First-principles data

Formula & Space group & Case & Functional & Remark & Result \\
\hline
Ba₃Si₂As₄ & C2/c & V_Si defect & r2SCAN+rVV10 with HSE06 band edges & further charges may be stable & zero phonon line (electron capture at charge +1) 0.71 eV; relaxation energy (electron capture at charge +1) 0.64 eV; mean phonon energy (electron capture at charge +1) 6 meV; lower bound on the Huang Rhys factor (electron capture at charge +1) 103.3; classical barrier to nonradiative capture (electron capture at charge +1) 0.00 eV \\
TiSn₃O₈ & Immm & Al_Ti defect & r2SCAN with HSE06 band edges & further charges may be stable & zero phonon line (electron capture at charge 0) 2.99 eV; relaxation energy (electron capture at charge 0) 1.00 eV; mean phonon energy (electron capture at charge 0) 57 meV; lower bound on the Huang Rhys factor (electron capture at charge 0) 17.6; classical barrier to nonradiative capture (electron capture at charge 0) 0.99 eV; emission peak if radiative (electron capture at charge 0) 1.99 eV \\
ScGa₃N₄ & Cm & V_N defect, Wyckoff position 2a (0.06, 0, 0.71) & HSE06 & further charges may be stable & zero phonon line (electron capture at charge +2) 2.46 eV; relaxation energy (electron capture at charge +2) 0.83 eV; mean phonon energy (electron capture at charge +2) 43 meV; lower bound on the Huang Rhys factor (electron capture at charge +2) 19.3; classical barrier to nonradiative capture (electron capture at charge +2) 0.80 eV; emission peak if radiative (electron capture at charge +2) 1.63 eV \\
3R-molybdenum(IV) telluride & - & Mo_Te defect, Wyckoff position 3a (0, 0, 0.42) & r2SCAN+rVV10 with HSE06 band edges & further charges may be stable & zero phonon line (hole capture at charge -1) 0.76 eV; relaxation energy (hole capture at charge -1) 0.07 eV; emission peak if radiative (hole capture at charge -1) 0.69 eV; emission width at 300 K (hole capture at charge -1) 0.14 eV \\
MgAs₄ & P4₁2₁2 & Sn_As defect, at (0.07, 0.68, 0.8) on the 8b Wyckoff position & r2SCAN with HSE06 band edges & - & zero phonon line (electron capture at charge 0) 1.14 eV; relaxation energy (electron capture at charge 0) 0.17 eV; mean phonon energy (electron capture at charge 0) 22 meV; lower bound on the Huang Rhys factor (electron capture at charge 0) 7.8; classical barrier to nonradiative capture (electron capture at charge 0) 1.35 eV; emission peak if radiative (electron capture at charge 0) 0.96 eV \\
Li4WO5 & P-1 & interstitial Li & r2SCAN with HSE06 band edges & further charges may be stable & zero phonon line (hole capture at charge 0) 3.88 eV; relaxation energy (hole capture at charge 0) 1.31 eV; mean phonon energy (hole capture at charge 0) 66 meV; lower bound on the Huang Rhys factor (hole capture at charge 0) 19.6; classical barrier to nonradiative capture (hole capture at charge 0) 1.27 eV; emission peak if radiative (hole capture at charge 0) 2.58 eV \\
In₂AlN₃ & Cmc2₁ & Nᵢ defect & r2SCAN with HSE06 band edges & - & zero phonon line (electron capture at charge +2) 1.48 eV; relaxation energy (electron capture at charge +2) 0.57 eV; mean phonon energy (electron capture at charge +2) 129 meV; lower bound on the Huang Rhys factor (electron capture at charge +2) 4.4; emission peak if radiative (electron capture at charge +2) 0.91 eV \\
diamond cubic Si & Fd-3m & Gd on Si's site & r2SCAN with HSE06 band edges & - & zero phonon line (hole capture at charge -1) 0.81 eV; relaxation energy (hole capture at charge -1) 0.23 eV; mean phonon energy (hole capture at charge -1) 25 meV; lower bound on the Huang Rhys factor (hole capture at charge -1) 9.0; emission peak if radiative (hole capture at charge -1) 0.59 eV \\
rhombohedral C3S & - & V_O defect, Wyckoff position 3a (0, 0, 0.94) & r2SCAN with HSE06 band edges & further charges may be stable; The perfect crystal gains by a distortion that a defect or a carrier set off in another calculation, so it is probably unstable at 0 K, and these numbers are for the undistorted form & zero phonon line (hole capture at charge +1) 3.20 eV; mean phonon energy (hole capture at charge +1) 57 meV \\
molybdic anhydride (MoO₃) & Pna2₁ & S_O defect, Wyckoff position 4a (0.2, 0.29, 0.46) & r2SCAN with HSE06 band edges & further charges may be stable & zero phonon line (hole capture at charge +1) 2.34 eV; relaxation energy (hole capture at charge +1) 0.52 eV; mean phonon energy (hole capture at charge +1) 47 meV; lower bound on the Huang Rhys factor (hole capture at charge +1) 11.2; classical barrier to nonradiative capture (hole capture at charge +1) 1.59 eV; emission peak if radiative (hole capture at charge +1) 1.82 eV \\
yttrium metaborate (YB₃O₆) & Ibam & V_Y defect & r2SCAN with HSE06 band edges & further charges may be stable & zero phonon line (electron capture at charge -2) 4.09 eV; relaxation energy (electron capture at charge -2) 1.78 eV; mean phonon energy (electron capture at charge -2) 101 meV; classical barrier to nonradiative capture (electron capture at charge -2) 0.75 eV; emission peak if radiative (electron capture at charge -2) 2.31 eV; emission width at 300 K (electron capture at charge -2) 1.02 eV \\
IrPTe & Pbca & P vacancy & r2SCAN with HSE06 band edges & further charges may be stable & zero phonon line (hole capture at charge 0) 0.96 eV; relaxation energy (hole capture at charge 0) 0.06 eV; emission peak if radiative (hole capture at charge 0) 0.90 eV; emission width at 300 K (hole capture at charge 0) 0.13 eV \\
potassium bismuth disulfide (KBiS₂) & R3̄m & S_Bi defect & r2SCAN+rVV10 with HSE06 band edges & further charges may be stable & zero phonon line (electron capture at charge 0) 1.08 eV; relaxation energy (electron capture at charge 0) 0.58 eV; mean phonon energy (electron capture at charge 0) 19 meV; lower bound on the Huang Rhys factor (electron capture at charge 0) 29.9; classical barrier to nonradiative capture (electron capture at charge 0) 0.11 eV; emission peak if radiative (electron capture at charge 0) 0.50 eV \\
Si(CN2)2 & Pn-3m & B on Si's site & HSE06 & further charges may be stable; The perfect crystal gains by a distortion that a defect or a carrier set off in another calculation, so it is probably unstable at 0 K, and these numbers are for the undistorted form & zero phonon line (electron capture at charge 0) 4.82 eV; relaxation energy (electron capture at charge 0) 0.55 eV; mean phonon energy (electron capture at charge 0) 160 meV; lower bound on the Huang Rhys factor (electron capture at charge 0) 3.5; classical barrier to nonradiative capture (electron capture at charge 0) 8.19 eV; emission peak if radiative (electron capture at charge 0) 4.26 eV \\
α-trisilicon tetranitride & - & Si_N defect, Wyckoff position 2a (0, 0, 0.29) & r2SCAN with HSE06 band edges & further charges may be stable & zero phonon line (hole capture at charge -1) 4.44 eV; relaxation energy (hole capture at charge -1) 0.77 eV; mean phonon energy (hole capture at charge -1) 86 meV; lower bound on the Huang Rhys factor (hole capture at charge -1) 8.9; classical barrier to nonradiative capture (hole capture at charge -1) 4.39 eV; emission peak if radiative (hole capture at charge -1) 3.67 eV \\
Ca₂Sb₂S₅ & P2₁/c & S_Sb defect, at (0.38, 0.66, 0.95) on a 4e lattice site & r2SCAN+rVV10 with HSE06 band edges & - & zero phonon line (electron capture at charge 0) 1.21 eV; relaxation energy (electron capture at charge 0) 0.58 eV; mean phonon energy (electron capture at charge 0) 25 meV; lower bound on the Huang Rhys factor (electron capture at charge 0) 23.2; classical barrier to nonradiative capture (electron capture at charge 0) 0.17 eV; emission peak if radiative (electron capture at charge 0) 0.62 eV \\
BaSi₇N₁₀ & Pc & S_N defect, Wyckoff position 2a (0.22, 0.16, 0.34) & r2SCAN with HSE06 band edges & further charges may be stable & zero phonon line (hole capture at charge 0) 4.04 eV; relaxation energy (hole capture at charge 0) 1.41 eV; mean phonon energy (hole capture at charge 0) 67 meV; lower bound on the Huang Rhys factor (hole capture at charge 0) 21.1; classical barrier to nonradiative capture (hole capture at charge 0) 1.23 eV; emission peak if radiative (hole capture at charge 0) 2.63 eV \\
BaGeTeO₆ & P312 & F_O defect & r2SCAN with HSE06 band edges & further charges may be stable & zero phonon line (hole capture at charge -1) 3.71 eV; relaxation energy (hole capture at charge -1) 1.40 eV; mean phonon energy (hole capture at charge -1) 52 meV; lower bound on the Huang Rhys factor (hole capture at charge -1) 27.1; classical barrier to nonradiative capture (hole capture at charge -1) 0.95 eV; emission peak if radiative (hole capture at charge -1) 2.31 eV \\
nordenskiöldine (CaSn(BO₃)₂) & - & Li_Ca defect & r2SCAN with HSE06 band edges & further charges may be stable & zero phonon line (electron capture at charge 0) 4.34 eV; relaxation energy (electron capture at charge 0) 1.37 eV; mean phonon energy (electron capture at charge 0) 83 meV; lower bound on the Huang Rhys factor (electron capture at charge 0) 16.6; classical barrier to nonradiative capture (electron capture at charge 0) 1.61 eV; emission peak if radiative (electron capture at charge 0) 2.97 eV \\
cristobalite-like boron orthophosphate & - & C_O defect & r2SCAN with HSE06 band edges & - & zero phonon line (hole capture at charge -1) 5.45 eV; relaxation energy (hole capture at charge -1) 1.26 eV; mean phonon energy (hole capture at charge -1) 108 meV; lower bound on the Huang Rhys factor (hole capture at charge -1) 11.7; emission peak if radiative (hole capture at charge -1) 4.19 eV \\
CdSO₄·H₂O & P2₁/c & Oᵢ defect & r2SCAN with HSE06 band edges & - & zero phonon line (hole capture at charge -1) 3.16 eV \\
CuAu-ordered GaAlAs2 & P-4m2 & As on Ga's site & DD-RSH-CAM & - & zero phonon line (electron capture at charge +1) 1.01 eV; relaxation energy (electron capture at charge +1) 0.16 eV; mean phonon energy (electron capture at charge +1) 31 meV; lower bound on the Huang Rhys factor (electron capture at charge +1) 5.1; classical barrier to nonradiative capture (electron capture at charge +1) 1.16 eV; emission peak if radiative (electron capture at charge +1) 0.85 eV \\
lithium hexachloroniobate (LiNbCl₆) & R3̄ & Mo_Nb defect & r2SCAN+rVV10 with HSE06 band edges & The perfect crystal gains by a distortion that a defect or a carrier set off in another calculation, so it is probably unstable at 0 K, and these numbers are for the undistorted form & zero phonon line (hole capture at charge 0) 1.60 eV; relaxation energy (hole capture at charge 0) 0.51 eV; mean phonon energy (hole capture at charge 0) 35 meV; lower bound on the Huang Rhys factor (hole capture at charge 0) 14.7; classical barrier to nonradiative capture (hole capture at charge 0) 0.58 eV; emission peak if radiative (hole capture at charge 0) 1.09 eV \\
M-type lutetium orthotantalate & - & Lu_Ta defect & r2SCAN with HSE06 band edges & further charges may be stable & zero phonon line (electron capture at charge -1) 4.14 eV; relaxation energy (electron capture at charge -1) 1.04 eV; mean phonon energy (electron capture at charge -1) 46 meV; lower bound on the Huang Rhys factor (electron capture at charge -1) 22.7; classical barrier to nonradiative capture (electron capture at charge -1) 2.29 eV; emission peak if radiative (electron capture at charge -1) 3.09 eV \\